According to rev-vdW-DF2, TaSiSb (space group P4/nmm, no. 129) has an average DOS within approximately ±0.2 eV of the Fermi level of 0.249 states/eV per atom.
At the DFT (r2SCAN) level, K(H2SO4)(HSO4) (space group P21/c) shows a formation energy of -1.44 eV atom⁻¹.